DFT results

Mg3 N1 P1 (space group P21/m)
functional: r2SCAN
average Bader volume of Mg: 6.3 Å³
average Bader volume of P: 42.4 Å³
average Bader volume of N: 27.8 Å³

Ni6 P1 Y12 (space group Im-3)
functional: r2SCAN
average Bader volume of Y: 20.1 Å³
average Bader volume of Ni: 25.7 Å³
average Bader volume of P: 39.9 Å³